The V(S)^{0} defect in ordered CdS0.4Se0.6 (space group I-4m2, #119) (30-atom cell, chemical potentials of the pure elements) was studied in PET-OMAD-S (machine-learned potential), where its formation energy equals 2.7 eV.
Pd6Sb2Se (space group P-62m, #189) was studied in r2SCAN meta-GGA, where its reflectance (450 nm) equals 42 %, its reflectance (550 nm) equals 56 %, its reflectance (633 nm) equals 55 % and its reflectance (650 nm) equals 55 %.
GeSiSe4 (space group I-4) was studied in r2SCAN+rVV10, where its density equals 4.38 g/cm³, its energy above competing phases equals -2 meV/atom and its cohesive energy equals 3.69 eV/atom.
Within r2SCAN+rVV10, tetragonal BaCu2O2(100) covered by delafossite PtCoO2(0001) is found to have a shortest distance across of 2.05 Å and an interface dipole of 2.13 eV.
NiCoTe4 (space group P2/m) was studied in r2SCAN+rVV10, where its mean Bader charge (Ni) equals 0.05 e, its mean Bader charge (Co) equals 0.11 e and its mean Bader charge (Te) equals -0.04 e.
Cr3Pt (space group Pm-3n, #223) was studied in r2SCAN meta-GGA, where its field gradient Vzz (Cr) equals 3.66 ×10²¹ V/m², its field gradient's asymmetry (Cr) equals 0.04, its quadrupole coupling size (Cr) equals 13.3 MHz and its highest NQR line (Cr) equals 6.63 MHz.
YMg2SnN (space group P4/mmm, #123) was studied in r2SCAN meta-GGA, where its absorption of a small sphere in water (400 to 700 nm) equals 12 μm²/μm³ and its absorption of a small sphere in water (700 to 1350 nm) equals 4.0 μm²/μm³.
Within r2SCAN meta-GGA, MgCu4Zn8 (space group I4/mmm, #139) is found to have a unscreened plasma energy of free electrons of 5.10 eV, a lowest plasmon of 12.55 eV, a plasmonic quality −ε1/ε2 at 633 nm of 1.1, a sunlight absorbed by an opaque piece of 22 %, a daylight through a 10 nm film of 16 % and a width of hyperbolic range of 0.00 eV.
LaCoSi2 (space group Cmcm, #63) was studied in r2SCAN meta-GGA, where its lowest optical phonon at the zone centre (negative if imaginary) equals 107.5 cm⁻¹.
CsH2Te (space group Cmcm) was studied in r2SCAN+rVV10, where its electrons per atom (filled shells, Te 5p) equals 4.7 and its band centre from the Fermi level (filled shells, Te 5p) equals -2.45 eV.
Er on Cd's site in CsCdAsSe3 (space group P21/c) was studied in r2SCAN+rVV10 with HSE06 band edges (remark: 4f levels left out), where its transition level above valence band (+1/-1) equals 1.64 eV and its transition level below conduction band (+1/-1) equals 1.19 eV.
Sc2Ir4GaAl (space group P4/mmm, #123) was studied in r2SCAN meta-GGA, where its mean Bader charge (Sc) equals 1.60 e, its mean Bader charge (Ir) equals -1.49 e, its mean Bader charge (Ga) equals 0.66 e and its mean Bader charge (Al) equals 2.10 e.
Within r2SCAN meta-GGA, Ba2LaNbO6 (space group C2/m) is found to have a mean Bader basin volume (Ba) of 23.7 Å³, a mean Bader basin volume (La) of 17.8 Å³, a mean Bader basin volume (Nb) of 8.9 Å³ and a mean Bader basin volume (O) of 14.6 Å³.
ordered RhIn0.75Al0.25 (space group P4/mmm, #123) was studied in r2SCAN meta-GGA, where its plasma frequency equals 4.96 eV, its rms Fermi velocity equals 7.32 ×10⁵ m/s, its resistivity times mean free path equals 16.5 ×10⁻¹⁶ Ω m², its lowest plasma frequency equals 4.71 eV, its highest plasma frequency equals 5.43 eV and its resistivity times mean free path along best axis equals 12.2 ×10⁻¹⁶ Ω m².
The dilute B(Si) defect in tetragonal Nb3Si was studied in r2SCAN meta-GGA, where its heat of solution at saturation equals 0.75 eV and its change of volume equals -7.9 Å³ per solute atom.
Within DFT (PBEsol), ordered Ga0.25Al0.75N (space group P-4m2, #115) is found to have a volume of 11 Å³/atom.
The 193Ir Mössbauer spectrum of MgIrCuAl (space group F-43m) was studied in r2SCAN meta-GGA, where its isomer shift against Ir metal (Ir) equals 0.90 mm/s and its quadrupole splitting (Ir) equals 0.00 mm/s.
Within HSE06 hybrid DFT, ScSnTe (space group P4/nmm, #129) is found to have a density of states within about 0.2 eV of the Fermi level of 0.346 states/eV per atom.
TiNi3 (space group P63/mmc) was studied in r2SCAN meta-GGA, where its colour CIELAB (L*) equals 84, its colour CIELAB (a*) equals 0.00, its colour CIELAB (b*) equals 0.00 and its colour CIELAB (C*) equals 0.00.
Co2RhPd (space group P4/mmm) was studied in r2SCAN meta-GGA, where its reflectance (450 nm) equals 66 %, its reflectance (550 nm) equals 68 %, its reflectance (633 nm) equals 68 % and its reflectance (650 nm) equals 68 %.
Within r2SCAN meta-GGA, YNb2O6 (space group C2/m, #12) (remark: metallic, and in good metals electrons carry most of the heat) is found to have a bulk over shear modulus of 2.34, a longitudinal sound speed of 6.48 km/s, a transverse sound speed of 3.38 km/s, a mean sound speed of 3.78 km/s, a Debye temperature of 472 K and a minimum lattice thermal conductivity of 1.3 W/(m K).
Within r2SCAN+U, MnPdTeO6 (space group P-31c, #163) is found to have an electrons per atom (filled shells, Te 5p) of 1.2, a band centre from the valence band top (filled shells, Te 5p) of -6.26 eV, an electrons per atom (filled shells, O 2p) of 5.0 and a band centre from the valence band top (filled shells, O 2p) of -3.57 eV.
double perovskite Ca3WO6(001) covered by cubic LaZn(110) was studied in r2SCAN+rVV10, where its shortest distance across equals 2.22 Å and its interface dipole equals 0.29 eV.
hexagonal antiperovskite Ba3SbN (space group P63/mmc) was studied in GW (G0W0 from r2SCAN), where its theoretical band gap equals 1.5 eV.
Cs4Ag2AsP (space group Amm2, #38) was studied in HSE06 hybrid DFT, where its theoretical band gap equals 1.6 eV.
The H(i) defect in LiNb6Cl19 (space group Pmma, #51) (optimal growth conditions for forming the defect) was studied in r2SCAN+rVV10 with HSE06 band edges, where its formation energy with Fermi level in mid gap equals 1.39 eV.
Ba2MnAlN3 (space group P21) was studied in r2SCAN meta-GGA, where its formation energy equals -0.8 eV/atom.
Li2Zn3Al (space group R-3m, #166) was studied in r2SCAN meta-GGA, where its resistivity times mean free path, ρλ (along c) equals 13.58 10⁻¹⁶ Ω m².
FeRhPt6 (space group P4/mmm) was studied in r2SCAN meta-GGA, where its field gradient Vzz (Fe) equals -1.22 ×10²¹ V/m², its field gradient's asymmetry (Fe) equals 0.00, its field gradient Vzz (Rh) equals 0.67 ×10²¹ V/m² and its field gradient's asymmetry (Rh) equals 0.00.
In6SnBi2 (space group Amm2) was studied in r2SCAN+rVV10, where its reflectance (450 nm) equals 76 %, its reflectance (550 nm) equals 76 %, its reflectance (633 nm) equals 76 % and its reflectance (650 nm) equals 76 %.
Within r2SCAN with HSE06 band edges, the F(O) defect in HfAs8O18 (space group C2/c, #15) (on the 8f position with (x, y, z) = (0.2, 0.44, 0.56)) is found to have a transition level above valence band (+1/-1) of 2.73 eV and a transition level below conduction band (+1/-1) of 2.41 eV.
Within r2SCAN+rVV10, the 237Np Mössbauer parameters of Cs3Ac2NpTe6 (space group C2/m, #12) is found to have an isomer shift against NpAl2 (Np) of 26 mm/s.